Within r²SCAN, EuGe2-type calcium disilicide is found to have an absorptive part of the interband relative permittivity at 3 eV of 13 and an absorptive part of the interband relative permittivity at 5 eV of 8.4.
Within r²SCAN, Y5InSn2 (I4/mcm) is found to have an absorptive part of the interband relative permittivity at 3 eV of 8.6 and an absorptive part of the interband relative permittivity at 5 eV of 8.4.
Within r2SCAN+U, BaMn$_{2}$Nd$_{2}$O$_{7}$ (I4/mmm, no. 139) is found to have an absorptive part of the interband relative permittivity at 0.5 eV of 3.8, an absorptive part of the interband relative permittivity at 0.75 eV of 3.5, an absorptive part of the interband relative permittivity at 1 eV of 2.1, an absorptive part of the interband relative permittivity at 1.25 eV of 7.1, an absorptive part of the interband relative permittivity at 1.5 eV of 5.2 and an absorptive part of the interband relative permittivity at 2 eV of 2.4.
Y2MgZn16 (R3m) was studied in r²SCAN, where its absorptive part of the interband relative permittivity at 0.5 eV equals 101, its absorptive part of the interband relative permittivity at 0.75 eV equals 64, its absorptive part of the interband relative permittivity at 1 eV equals 40, its absorptive part of the interband relative permittivity at 1.25 eV equals 32, its absorptive part of the interband relative permittivity at 1.5 eV equals 33 and its absorptive part of the interband relative permittivity at 2 eV equals 31.
Ge$_{3}$SSc$_{8}$Te$_{4}$ (R$\bar{3}$m, no. 166) was studied in r²SCAN, where its absorptive part of the interband relative permittivity at 3 eV equals 10 and its absorptive part of the interband relative permittivity at 5 eV equals 7.6.
Within r²SCAN, Pd$_{2}$TiZr$_{3}$ (P4mm, no. 99) is found to have an absorptive part of the interband relative permittivity at 3 eV of 12 and an absorptive part of the interband relative permittivity at 5 eV of 9.2.
MnCoPdGa (F-43m) was studied in r²SCAN, where its absorptive part of the interband relative permittivity at 3 eV equals 12 and its absorptive part of the interband relative permittivity at 5 eV equals 6.6.
Mo$_{6}$TaV$_{2}$ (P$\bar{1}$, no. 2) was studied in r²SCAN, where its absorptive part of the interband relative permittivity at 0.5 eV equals 66, its absorptive part of the interband relative permittivity at 0.75 eV equals 40, its absorptive part of the interband relative permittivity at 1 eV equals 37, its absorptive part of the interband relative permittivity at 1.25 eV equals 38, its absorptive part of the interband relative permittivity at 1.5 eV equals 35 and its absorptive part of the interband relative permittivity at 2 eV equals 27.
Within r²SCAN, AlPd$_{3}$Si$_{4}$Sr$_{2}$ (P$\bar{4}$m2, no. 115) is found to have an absorptive part of the interband relative permittivity at 3 eV of 9.2 and an absorptive part of the interband relative permittivity at 5 eV of 6.9.
Ag$_{2}$BaIn$_{2}$Mg$_{2}$ (R$\bar{3}$m, no. 166) was studied in r²SCAN, where its absorptive part of the interband relative permittivity at 3 eV equals 12 and its absorptive part of the interband relative permittivity at 5 eV equals 2.6.
CuFeHfSc (P4mm, no. 99) was studied in r²SCAN, where its absorptive part of the interband relative permittivity at 0.5 eV equals 33, its absorptive part of the interband relative permittivity at 0.75 eV equals 30, its absorptive part of the interband relative permittivity at 1 eV equals 20, its absorptive part of the interband relative permittivity at 1.25 eV equals 16, its absorptive part of the interband relative permittivity at 1.5 eV equals 16 and its absorptive part of the interband relative permittivity at 2 eV equals 13.
BaPtZn$_{3}$ (Imma, no. 74) was studied in r²SCAN, where its absorptive part of the interband relative permittivity at 3 eV equals 10 and its absorptive part of the interband relative permittivity at 5 eV equals 5.6.